{"compound": "Nb₃CN₂", "space_group": "No. 187", "method": "TM", "density of states within about 0.4 eV of the Fermi level [states/eV per atom]": 0.411}
{"compound": "InIr₄Ca₂Ge₃", "space_group": "No. 21", "method": "TASK", "density of states within about 0.4 eV of the Fermi level [states/eV per atom]": 0.363}
{"compound": "AlPd₂Nb", "space_group": "No. 194", "method": "TPSS", "density of states within about 0.4 eV of the Fermi level [states/eV per atom]": 0.623}
{"compound": "Cu3AsS3Se", "space_group": "Cm", "system": "Ag substituting for Cu (site 1 of 2), 1 in 12", "method": "r2SCAN", "density of states within about 0.4 eV of the Fermi level [states/eV per atom]": 0.215}
{"compound": "Nb3SeO8", "space_group": "C2/m", "method": "HISS", "density of states within about 0.4 eV of the Fermi level [states/eV per atom]": 0.337}
{"compound": "Ga₃Mg₆Si₂Ge", "space_group": "No. 5", "system": "-1.6% biaxial strain in the (001) plane", "method": "LDA", "density of states within about 0.4 eV of the Fermi level [states/eV per atom]": 0.214}
{"compound": "ScPt6Zn", "space_group": "P4/mmm", "system": "Ag substituting for Zn, 1 in 4", "method": "vdW-DF-C09", "density of states within about 0.4 eV of the Fermi level [states/eV per atom]": 0.752}
{"compound": "La2Y2Zn3Ga", "space_group": "R3m", "method": "r2SCAN+SOC", "density of states within about 0.4 eV of the Fermi level [states/eV per atom]": 0.841}
{"compound": "NiIn2", "space_group": "Fm-3m", "method": "LDA", "remark": "doubtful", "density of states within about 0.4 eV of the Fermi level [states/eV per atom]": 0.388}
{"compound": "PdCoNb₄Ti₆", "space_group": "No. 139", "method": "LDA", "density of states within about 0.4 eV of the Fermi level [states/eV per atom]": 1.221}
{"compound": "ZnCs₂Cl₅", "space_group": "No. 123", "method": "MS-B86bl", "density of states within about 0.4 eV of the Fermi level [states/eV per atom]": 1.497}
{"compound": "Al₃TiHf₁₂", "space_group": "No. 123", "system": "point defect Cd_Al (site 1 of 2), 1 in 6", "method": "r2SCAN", "density of states within about 0.4 eV of the Fermi level [states/eV per atom]": 0.914}
{"compound": "PtNiCu6", "space_group": "C2/m", "system": "neutral Ni-on-Pt antisite, 32-atom cell", "method": "HSE06", "density of states within about 0.4 eV of the Fermi level [states/eV per atom]": 0.272}
{"compound": "Y₅S₇", "space_group": "No. 12", "method": "HSE06", "density of states within about 0.4 eV of the Fermi level [states/eV per atom]": 0.127}
{"compound": "Al₂Ni₄Ir₂C", "space_group": "No. 123", "method": "r2SCAN", "density of states within about 0.4 eV of the Fermi level [states/eV per atom]": 0.360}
{"compound": "AuAgPdCr", "space_group": "No. 47", "method": "LDA", "density of states within about 0.4 eV of the Fermi level [states/eV per atom]": 0.650, "spin polarisation near the Fermi level [%]": 74.34, "largest spin moment on one atom [μB]": 3.584}
{"compound": "Cr₂Mo", "space_group": "No. 227", "system": "point defect Mo_Cr⁰, 24-atom cell", "method": "TM", "density of states within about 0.4 eV of the Fermi level [states/eV per atom]": 1.259}
{"compound": "Ti₆CN₂O₃", "space_group": "No. 2", "system": "point defect v_Ti⁰ (next to 1 C, 2 N and 3 O), 36-atom cell", "method": "PBEsol", "remark": "doubtful: it relaxed to a cell whose proportions differ from the given one's by over 8%", "density of states within about 0.4 eV of the Fermi level [states/eV per atom]": 0.383}
{"compound": "LaV2Si2C", "space_group": "P4/mmm", "method": "TPSS", "density of states within about 0.4 eV of the Fermi level [states/eV per atom]": 0.641}
{"compound": "marcasite-type RuN₂", "system": "point defect W_Ru, 1 in 8", "method": "HSE06", "density of states within about 0.4 eV of the Fermi level [states/eV per atom]": 0.199}
{"compound": "PdRu₃Sc₄", "space_group": "No. 123", "system": "point defect v_Pd⁰, 32-atom cell", "method": "r2SCAN", "density of states within about 0.4 eV of the Fermi level [states/eV per atom]": 0.557}
{"compound": "Fe14AlSi", "space_group": "P4/mmm", "system": "neutral Fe vacancy (site 5 of 5), 32-atom cell", "method": "PBEsol", "density of states within about 0.4 eV of the Fermi level [states/eV per atom]": 1.015, "spin polarisation near the Fermi level [%]": 8.93, "net spin moment of the cell [μB]": 53.16, "largest spin moment on one atom [μB]": 2.417}
{"compound": "PtGe₂", "space_group": "No. 58", "system": "point defect Mn_Pt, 1 in 8", "method": "r2SCAN", "density of states within about 0.4 eV of the Fermi level [states/eV per atom]": 0.351, "spin polarisation near the Fermi level [%]": -0.02, "net spin moment of the cell [μB]": 2.766, "largest spin moment on one atom [μB]": 2.873}
{"compound": "Zr₄SiC₂", "space_group": "No. 11", "method": "r2SCAN+SOC", "density of states within about 0.4 eV of the Fermi level [states/eV per atom]": 0.455}